Calculated properties

In2Te3S2 (#36) by r²SCAN+rVV10 => mean electron effective mass 0.49 electron masses
ordered Si0.5Sn0.5 (#187) by r²SCAN (remark: doubtful) => mean electron effective mass 0.13 electron masses
CaPb3Te4 (#221) by GGA-PBEsol => mean electron effective mass 0.12 electron masses
NaAlTe2 (#140), -0.5% biaxial strain in the (001) plane by GGA-PBE => mean electron effective mass 0.29 electron masses
NaLiCO3 (#12) by r²SCAN => mean electron effective mass 0.69 electron masses
AgGaTe2 (I-42d) by DFT-LDA (remark: doubtful: the gap is so narrow that the bands may be inverted) => mean electron effective mass 0.03 electron masses
CdNiO2 (#166) by r²SCAN+U => mean electron effective mass 0.23 electron masses
NbSeBr (#186) by r²SCAN => mean electron effective mass 0.67 electron masses